compound & space group & theory & result \\
\hline
orthorhombic SrCaCuO$_3$ & Imm2 & r2SCAN+U & average Bader volume of Sr 15.4 Å^3; average Bader volume of Ca 12.1 Å^3; average Bader volume of Cu 11.7 Å^3; average Bader volume of O 13.9 Å^3 \\
Hf3CTe & Cmcm & r²SCAN & average Bader volume of Hf 15.6 Å^3; average Bader volume of C 14.6 Å^3; average Bader volume of Te 29.1 Å^3 \\
orthorhombic La$_3$Mg$_2$Ga$_9$ & Immm & r²SCAN & average Bader volume of La 23.6 Å^3; average Bader volume of Mg 7.0 Å^3; average Bader volume of Ga 23.3 Å^3 \\
monoclinic Cs$_2$Rb$_3$TlBr$_6$ & C2/m & r2SCAN+rVV10 & average Bader volume of Cs 39.8 Å^3; average Bader volume of Rb 29.8 Å^3; average Bader volume of Tl 35.9 Å^3; average Bader volume of Br 47.2 Å^3 \\
tetragonal Li$_2$SrPaF$_8$ & I$\bar{4}$ & r²SCAN & average Bader volume of Li 3.1 Å^3; average Bader volume of Sr 15.9 Å^3; average Bader volume of Pa 16.1 Å^3; average Bader volume of F 15.2 Å^3 \\
hexagonal Zr$_2$Co$_3$Ru & P6$_3$/mmc & r²SCAN & average Bader volume of Zr 13.7 Å^3; average Bader volume of Co 13.7 Å^3; average Bader volume of Ru 19.1 Å^3 \\
orthorhombic Zn$_2$Sn & Imm2 & r²SCAN & average Bader volume of Zn 16.0 Å^3; average Bader volume of Sn 26.5 Å^3 \\
tetragonal Mg$_2$Pt$_4$CuSi$_3$ & P$\bar{4}$m2 & r²SCAN & average Bader volume of Mg 6.3 Å^3; average Bader volume of Pt 24.9 Å^3; average Bader volume of Cu 12.3 Å^3; average Bader volume of Si 12.5 Å^3 \\
tetragonal Pd$_3$AgAu$_4$ & I4/mmm & r²SCAN & average Bader volume of Pd 15.4 Å^3; average Bader volume of Ag 14.9 Å^3; average Bader volume of Au 17.6 Å^3 \\
orthorhombic BaSrGeO$_4$ & P2$_1$2$_1$2$_1$ & r²SCAN & average Bader volume of Ba 23.8 Å^3; average Bader volume of Sr 16.4 Å^3; average Bader volume of Ge 7.6 Å^3; average Bader volume of O 15.5 Å^3 \\
1T-nickel ditelluride & P$\bar{3}$m1 & r2SCAN+rVV10 & average Bader volume of Ni 12.5 Å^3; average Bader volume of Te 27.7 Å^3 \\
tetragonal LaRuAs$_2$ & I4/mmm & r²SCAN & average Bader volume of La 21.6 Å^3; average Bader volume of Ru 17.6 Å^3; average Bader volume of As 23.5 Å^3 \\
rhombohedral LaMg$_2$Al$_9$ & R$\bar{3}$m & r²SCAN & average Bader volume of La 23.2 Å^3; average Bader volume of Mg 7.5 Å^3; average Bader volume of Al 21.3 Å^3 \\
tetragonal Nb$_2$CrRh & P4/mmm & r²SCAN & average Bader volume of Nb 14.6 Å^3; average Bader volume of Cr 13.1 Å^3; average Bader volume of Rh 18.8 Å^3 \\
monoclinic Sc$_4$GeTe$_2$S & P2/m & r²SCAN & average Bader volume of Sc 11.8 Å^3; average Bader volume of Ge 31.2 Å^3; average Bader volume of Te 36.5 Å^3; average Bader volume of S 27.2 Å^3 \\
orthorhombic Cs$_2$BeGeTe$_4$ & Fddd & r2SCAN+rVV10 & average Bader volume of Cs 41.3 Å^3; average Bader volume of Be 3.2 Å^3; average Bader volume of Ge 19.2 Å^3; average Bader volume of Te 50.9 Å^3 \\
rhombohedral ZnGa$_{12}$Al$_6$ & R$\bar{3}$ & r²SCAN & average Bader volume of Zn 17.1 Å^3; average Bader volume of Ga 20.9 Å^3; average Bader volume of Al 13.9 Å^3 \\
Sc4In5Ga2 & P2/m & r²SCAN & average Bader volume of Sc 12.9 Å^3; average Bader volume of In 27.6 Å^3; average Bader volume of Ga 22.6 Å^3 \\
monoclinic HI$_2$ & C2/m & r2SCAN+rVV10 & average Bader volume of H 8.5 Å^3; average Bader volume of I 47.1 Å^3 \\
cubic Fr$_2$NaLaAt$_6$ & Fm$\bar{3}$m & r2SCAN+rVV10 & average Bader volume of Fr 51.8 Å^3; average Bader volume of Na 9.5 Å^3; average Bader volume of La 23.2 Å^3; average Bader volume of At 61.6 Å^3 \\
rhombohedral Rb$_2$BaMo$_2$O$_8$ & R$\bar{3}$m & r²SCAN & average Bader volume of Rb 24.2 Å^3; average Bader volume of Ba 25.1 Å^3; average Bader volume of Mo 11.1 Å^3; average Bader volume of O 17.6 Å^3 \\
rhombohedral Sc$_3$Zr$_3$TiN$_8$ & R$\bar{3}$m & r²SCAN & average Bader volume of Sc 8.9 Å^3; average Bader volume of Zr 10.8 Å^3; average Bader volume of Ti 7.3 Å^3; average Bader volume of N 14.3 Å^3 \\
ZnSc2F8 & C2/m & r²SCAN & average Bader volume of Zn 8.7 Å^3; average Bader volume of Sc 8.2 Å^3; average Bader volume of F 13.5 Å^3 \\
Y5Ru4Pd & P4/mmm & r²SCAN & average Bader volume of Y 14.5 Å^3; average Bader volume of Ru 25.1 Å^3; average Bader volume of Pd 25.3 Å^3 \\
orthorhombic CsKLiBr$_3$ & Cmcm & r2SCAN+rVV10 & average Bader volume of Cs 40.7 Å^3; average Bader volume of K 20.9 Å^3; average Bader volume of Li 4.0 Å^3; average Bader volume of Br 47.2 Å^3 \\
Cr3Si-type V$_3$Ni & - & r²SCAN & average Bader volume of V 11.4 Å^3; average Bader volume of Ni 15.8 Å^3 \\
inverse weberite MnVF$_5$·2H$_2$O & - & r2SCAN+U & average Bader volume of Mn 10.1 Å^3; average Bader volume of V 7.8 Å^3; average Bader volume of O 17.9 Å^3; average Bader volume of H 1.8 Å^3; average Bader volume of F 14.5 Å^3 \\
orthorhombic YMg$_5$Au$_2$ & Immm & r²SCAN & average Bader volume of Y 18.7 Å^3; average Bader volume of Mg 10.9 Å^3; average Bader volume of Au 49.7 Å^3 \\
Ca8Pd2Ag & Cm & r²SCAN & average Bader volume of Ca 21.5 Å^3; average Bader volume of Pd 59.0 Å^3; average Bader volume of Ag 59.6 Å^3 \\
Sc3Ga2 & P4/mbm & r²SCAN & average Bader volume of Sc 14.5 Å^3; average Bader volume of Ga 29.7 Å^3 \\
monoclinic K$_2$LiPaS$_4$ & P2/m & r2SCAN+rVV10 & average Bader volume of K 20.7 Å^3; average Bader volume of Li 4.0 Å^3; average Bader volume of Pa 18.9 Å^3; average Bader volume of S 33.3 Å^3 \\
orthorhombic RaGdAuSe$_3$ & Cmcm & r2SCAN+rVV10 & average Bader volume of Ra 30.1 Å^3; average Bader volume of Gd 17.2 Å^3; average Bader volume of Au 23.7 Å^3; average Bader volume of Se 31.5 Å^3 \\